Calculated properties

r²SCAN+rVV10 run on Li2ErCuBr6 [C2] finished: cell volume (Z = 2) = 509.6 Å³